First-principles data

Ta(110) on Pd-ended PdCoO2(0001) (delafossite structure) / r2SCAN+rVV10 / equilibrium interfacial distance d$_{0}$ 2.16 Å
zinc-blende BAs, $\mathrm{Pd_{i}}$ migration, q=0 / CCSD(T) embedded in RPA+ (remark: The region's orbitals weren't clearly set apart from the rest in both structures, so the two regions may not be alike; this method missed its lab check) / migration barrier in all three dimensions 0.94 eV
YBiCr$_{2}$O$_{8}$ (space group F222) / r2SCAN+U / electric field gradient V$_{zz}$ at Y 1.18 ×10²¹ V/m² / yttrium electric field gradient (EFG) asymmetry parameter 0.15 / electric field gradient V$_{zz}$ at Bi -1.19 ×10²¹ V/m² / bismuth electric field gradient (EFG) asymmetry parameter 0.70 / magnitude of the Bi quadrupole coupling constant 12.2 MHz / highest ν$_{NQR}$(Bi) 1.95 MHz
SrSnSe$_{2}$F (space group P4/nmm) / r²SCAN / unscreened free-carrier plasma energy ħω_p 3.80 eV / smallest eigenvalue of the unscreened plasma frequency tensor 0.08 eV / lowest volume plasmon energy E$_{p}$ 3.23 eV / onset of interband transitions 1.08 eV / transparency window width above the plasmon energy 0.00 eV / percentage of solar radiation absorbed by an opaque slab 64 %
Mg$_{3}$Y$_{3}$Au$_{2}$Cu (space group P$\bar{6}$2m), -2.4% biaxial strain parallel to (11$\bar{2}$0) / r²SCAN / cell length a 7.501 Å / c-axis length 3.910 Å / mass per unit volume 6.779 g/cm³ / average nearest-neighbor distance ⟨d$_{NN}$⟩ 2.825 Å / min. Cu–1NN distance 2.656 Å / longest center-to-vertex distance in the Cu coordination polyhedron 2.697 Å
MgCd2ZnSe4 (space group I-4), In on Cd's site, site 2b at 0 0 0.5 / HSE / (+/0) charge transition level above the VBM 2.20 eV / (+/0) charge transition level below the CBM 0.03 eV
BiPd$_{4}$Te$_{7}$ (space group R3) / r2SCAN with the coupling to phonons / Sommerfeld constant γ from r2SCAN 27.71 mJ/(mol K²)
Rb$_{2}$Ca$_{2}$AsSb (space group P4mm) / AFQMC / cohesive energy 2.792 eV per atom
Cs$_{2}$RbMg$_{2}$Br$_{7}$ (space group I4/mmm) / r2SCAN+rVV10 / electron occupation of the 5p subshell per cesium atom 6.0 / occupied Cs 5p band center relative to the valence band maximum -6.65 eV / electron occupation of the 4p subshell per rubidium atom 6.0 / occupied Rb 4p band center relative to the valence band maximum -9.17 eV / electron occupation of the 4p subshell per bromine atom 5.8 / occupied Br 4p band center relative to the valence band maximum -1.29 eV
Ba3LaO4 (space group Pmn21) / r²SCAN (remark: has imaginary modes) / largest imaginary phonon frequency -41 cm-1
D022 TaNi$_{3}$ / r²SCAN / N(E$_{F}$) 0.36 per eV per atom
WTi2SiC4 (space group P3m1) / DFT-LDA / theoretical E$_{g}$ 0.00 eV
PI$_{3}$ (space group P6$_{3}$) / r2SCAN+rVV10 shifted to the HSE06 gap / theoretical offset of the absorption onset above the band gap 0.01 eV / optical absorption edge at 10 μm⁻¹ (direct transitions only) 3.05 eV / linear absorption coefficient (direct transitions, 589 nm) 0.00 per μm / photovoltaic efficiency limit of a 0.5 μm film from direct optical transitions 7.8 %
Cs2PuBr4Cl2 (space group C2/m) / r2SCAN+rVV10 / formation energy per atom -2.05 eV per atom
Ni3Sn (space group P63/mmc), +1.2% uniaxial strain along [1-100] / GGA-PBEsol / minimum optical phonon frequency ω$_{min}$ at the Γ point (imaginary modes negative) 100.6 cm-1
SrSnSb (space group P4/nmm) / r2SCAN+rVV10 / unscreened free-carrier plasma energy ħω_p 3.77 eV / smallest eigenvalue of the unscreened plasma frequency tensor 2.30 eV / lowest volume plasmon energy E$_{p}$ 13.06 eV / percentage of solar radiation absorbed by an opaque slab 56 % / luminous transmittance of a 10 nm thick film 39 % / hyperbolic window width 0.17 eV
η-TiNi$_{3}$, mobile holes (h⁺) / r2SCAN+SOC (remark: The undoped crystal's own electrons and holes change the coefficient by 10 μV/K or more up to 10²¹ per cm³ at 300 K, up to 10²¹ at 600 K and up to 10²¹ at 900 K, and the second set's often at heavier doping and lower temperature too. Those values, of which some even have their sign reversed, hang on the overlap, and on giving electrons and holes the same relaxation time) / maximum power factor divided by relaxation time at 600 K 1.1 ×10¹⁰ W/(m K² s)
La$_{2}$Mn$_{2}$CGe$_{2}$ (space group C2/m), (0 1 0) surface, film thickness 4.1 Å / HSE (remark: doubtful) / vacuum work function 2.99 eV
PdAs$_{2}$ (space group Pnnm) / GGA-PBEsol / bulk elastic modulus 123 GPa
Cr3(PO4)2 (space group P21/c) / r2SCAN+U / splitting between the top valence band and the next same-spin band 0.00 eV
La$_{2}$Cu$_{4}$Ge$_{3}$As (space group P4mm) / r²SCAN / mean Bader basin volume V$_{Bader}$ of La 21.5 Å^3 / mean Bader basin volume V$_{Bader}$ of Cu 14.3 Å^3 / mean Bader basin volume V$_{Bader}$ of Ge 19.6 Å^3 / mean Bader basin volume V$_{Bader}$ of As 22.1 Å^3
CuSbS (space group Pmn2$_{1}$) / r²SCAN / cell volume per atom 19.7 Å3/atom
CaPdAs (space group P$\bar{6}$m2) / r²SCAN (remark: metallic, and in good metals electrons carry most of the heat) / κ$_{e}$ at 300 K (Wiedemann–Franz, PBEsol) 35 W/mK / bulk modulus divided by modulus of rigidity 2.36 / longitudinal sound velocity 4.50 km s⁻¹ / sound velocity v$_{T}$ (shear mode) 2.34 km s⁻¹ / average sound velocity 2.62 km s⁻¹ / Θ$_{D}$ 282 K / minimum phonon thermal conductivity 0.67 W/mK
LaGaOSe2 (space group Pca21) / r²SCAN / bulk modulus divided by modulus of rigidity 1.68 / longitudinal sound velocity 4.17 km s⁻¹ / sound velocity v$_{T}$ (shear mode) 2.40 km s⁻¹ / average sound velocity 2.67 km s⁻¹ / Θ$_{D}$ 283 K / minimum phonon thermal conductivity 0.64 W/mK